With DFT (PBE), we obtain for Pt2SiGe (Pmc21) a volume of the conventional unit cell of 129.3 Å³ and a number of formula units Z of 2. With HSE06 hybrid DFT, we obtain for intermetallic VNb<sub>2</sub>Mn<sub>3</sub> (P4/mmm) a volume of the conventional unit cell (6 atoms) of 79.54 Å³ and a volume per atom of 13.26 Å³. Calculations on CoPt2Pd2 (I4/mmm) with PET-OMat-S (machine-learned potential) yield a volume of the conventional unit cell of 146.0 Å³, a number of atoms in the cell of 10 and a volume per atom of 14.60 Å³. Calculations on Zr<sub>3</sub>NbC<sub>2</sub>N<sub>2</sub> (R-3m) with r2SCAN meta-GGA yield a volume of the conventional unit cell (hexagonal axes) of 290.4 Å³ and a number of atoms in the cell of 24. Calculations on C54 titanium digermanide with PET-OMat-S (machine-learned potential) yield a volume of the conventional unit cell (Z = 8) of 388.6 Å³ and a volume per atom of 16.19 Å³. Calculations on Pt5B2 (C2/c) with PET-OMat-S (machine-learned potential) yield a volume of the conventional unit cell (Z = 4) of 382.3 Å³. With DFT (PBEsol), we obtain for intermetallic Ti<sub>3</sub>Mo<sub>5</sub> (Fmmm) a volume of the conventional unit cell of 490.2 Å³ and a number of formula units Z of 4. Calculations on the niobium telluride Nb<sub>3</sub>Te<sub>2</sub> (I4/mmm) with vdW-DF-cx yield a volume of the conventional unit cell (Z = 2) of 219.4 Å³. With r2SCAN+D4, we obtain for Li<sub>4</sub>C<sub>24</sub>O<sub>15</sub>N<sub>4</sub>H<sub>24</sub>Te (P1) a volume of the conventional unit cell of 712.1 Å³ and a number of formula units Z of 1. Calculations on the cobalt lead hydride CoPbH<sub>3</sub> (Cmcm) with rVV10 yield a volume of the conventional unit cell of 234.5 Å³ and a number of formula units Z of 4. With MACE-MPA-0 (machine-learned potential), we obtain for Sc<sub>2</sub>O<sub>2</sub>S (scandium oxysulfide) (I4/mmm) a volume of the conventional unit cell (Z = 2) of 140.5 Å³ and a volume per atom of 14.05 Å³. Calculations on the yttrium platinum germanide YPtGe (P6<sub>3</sub>/mmc) with r2SCAN meta-GGA yield a volume of the conventional unit cell (6 atoms) of 120.0 Å³. Calculations on Y2ZnFeO6 (P21/c) with r2SCAN+U yield a volume of the conventional unit cell of 224.6 Å³, a number of formula units Z of 2 and a volume per atom of 11.23 Å³. With SevenNet-l3i5 (machine-learned potential), we obtain for Cu3Au-type TiZn<sub>3</sub> a volume of the conventional unit cell (Z = 1) of 60.49 Å³. Calculations on TaBSn<sub>2</sub> (P3m1) with DFT (PBEsol) yield a volume of the conventional unit cell (Z = 1) of 81.26 Å³. Calculations on intermetallic PtPdAl<sub>2</sub> (P4/mmm) with SevenNet-0 (machine-learned potential) yield a volume of the conventional unit cell (4 atoms) of 58.87 Å³.